At the r²SCAN level, MnHg8O (C2/m) shows a calculated band gap of 0.0 eV. According to GGA-PBEsol, BeZn2Se3 (I-4m2) has a calculated band gap of 1.9 eV. At the DD-r2SCANH with spin-orbit coupling level, K3Cu3As2 (No. 166) shows a calculated band gap of 2.2 eV. At the r²SCAN level, LiTaFe2H6 (Fm-3m) (no spin) shows a calculated band gap of 0.0 eV. According to r²SCAN, Rb2NbBr6Cl (Fd-3m) has a calculated band gap of 1.8 eV. At the PBE0@PBE level, CdCS3 (No. 167) shows a calculated band gap of 2.3 eV. At the HSE06 level, Na2SrAs2 (I4/mmm) shows a calculated band gap of 0.0 eV. According to GGA-PBEsol, the (111) surface of L12 NbZn3 (No. 221) (6.8 Å thin film) has a calculated band gap of 0.0 eV.